First-principles data

1. SnO [Pmn21]: SevenNet-0+D3(BJ) (machine-learned potential) unit cell volume (Z = 2) 70.24 Å³
2. orthorhombic Si2Ta [Fddd]: r2SCAN unit cell volume 349.4 Å³, number of formula units Z 8